Calculations on the (010) facet of alpha-PbO2-type F2Mg (top layer 2 F, then Mg) with r2SCAN yield a calculated gap at face of 7.51 eV.
Calculations on the (100) facet of Au5O2Rb7 [Immm] (top layer Au5O2Rb7, then Au5O2Rb7) with r2SCAN yield a calculated gap at face of 0.66 eV.
With r2SCAN, we obtain for the (101) facet of HfO8SrV2 [C2/m] (top layer 2 O, then 2 O and V) a calculated gap at face of 3.09 eV.
Calculations on the (010) surface of Mg2TeSe [Cm] (ending in Mg2TeSe over Mg2TeSe) with r2SCAN+rVV10 yield a calculated gap at face of 2.73 eV.
Calculations on the (310) facet of S2Sb [C2/m] (top layer S, then Sb) with r2SCAN+rVV10 yield a calculated gap at face of 0.91 eV.
With r2SCAN+rVV10, we obtain for the (010) facet of BrNdS [P2_1/c] (top layer S, then Br) (remark: 4f levels left out) a calculated gap at face of 2.49 eV.
Calculations on the (21-31) facet of AsTe3V3 [P6_3/m] (top layer V, then Te) with r2SCAN yield a calculated gap at face of 0.32 eV.
With r2SCAN, we obtain for the (0001) facet of ilmenite-type AgO3Sb (top layer Ag, then 3 O) a calculated gap at face of 0.67 eV.
With r2SCAN, we obtain for the (100) facet of rocksalt NNd (top layer NNd, then NNd) (remark: 4f levels left out) a calculated gap at face of 0.12 eV.
With r2SCAN, we obtain for the (11-1) facet of O6Si2Zr [C2/c] (top layer O, then Si) a calculated gap at face of 4.93 eV.
With r2SCAN+rVV10, we obtain for the (001) facet of Sc2Te3 [P2_1/m] (top layer Te, then Sc) a calculated gap at face of 0.46 eV.
With r2SCAN, we obtain for the (11-20) facet of Al5C3N [P6_3mc] (top layer Al5C3N, then Al5C3N) a calculated gap at face of 0.96 eV.
With r2SCAN, we obtain for the (01-12) surface of ilmenite-type MgSnO3 [R-3] (ending in 2 O over MgSn) a calculated gap at face of 2.67 eV.
With r2SCAN+rVV10, we obtain for the (100) facet of BaMnSe3Sr [Pnma] (top layer Sr, then Se, Ba, Se, Mn and Se) a calculated gap at face of 1.44 eV.
Calculations on the (100) surface of MoO3 [Pna21] (ending in O over half a plane of O and Mo) with r2SCAN yield a calculated gap at face of 2.19 eV.
With r2SCAN+U, we obtain for the (11-3) surface of Sr2La2Cr3MoO12 [C2/m] (ending in 4 O over O) a calculated gap at face of 1.03 eV.
With r2SCAN, we obtain for the (11-20) facet of Bi6IrO12 [R-3] (top layer Bi, then O and BiO) a calculated gap at face of 0.63 eV.
With r2SCAN+rVV10, we obtain for the (01-1) facet of C18H10Cl8CuF4N2S2 [P-1] (top layer H, then Cl) a calculated gap at face of 1.42 eV.
With r2SCAN, we obtain for the (001) facet of Bi3O7V [P-1] (top layer Bi, then O) a calculated gap at face of 2.94 eV.